Simulation summary

compound	space group	theory	result
LaPt2Si2	P4/nmm, #129	DFT-PBEsol	volume of the unit cell 178.9 Å³; number of atoms in the cell 10; volume per atom 17.89 Å³
Rh2SnTe	P21	r2SCAN+rVV10	volume of the unit cell 146.6 Å³; number of atoms in the cell 8
SrMnSnSb	Cmcm, #63	HISS	volume of the unit cell (Z = 4) 476.9 Å³
La4InGe	P21/m	DFT (r2SCAN)	volume of the unit cell (12 atoms) 383.2 Å³
InGaAlSb3	Cm, #8	SevenNet-0 (machine-learned potential)	volume of the unit cell 333.3 Å³; number of formula units Z 2
CaFe2O4-type NaCrTiO4	-	DFT (r2SCAN)	volume of the unit cell 284.2 Å³; number of formula units Z 4
powellite (CaMoO4)	-	r2SCAN+U	volume of the unit cell (24 atoms) 310.8 Å³
GeO2	Pa-3	PET-OMat-S (machine-learned potential)	volume of the unit cell 108.4 Å³; number of formula units Z 4; volume per atom 9.031 Å³
antifluorite Mg2Sn	Fm-3m, #225	DFT (r2SCAN)	volume of the unit cell 308.9 Å³; number of atoms in the cell 12
FePd6Zn5	C2/m, #12	PET-OMat-S (machine-learned potential)	volume of the unit cell 345.5 Å³; number of atoms in the cell 24; volume per atom 14.40 Å³
ScAu4	I4/m, #87	DFT-PBEsol	volume of the unit cell (Z = 2) 172.2 Å³; volume per atom 17.22 Å³
KF2	C2/m, #12	r2SCAN+rVV10	volume of the unit cell 187.0 Å³; number of formula units Z 4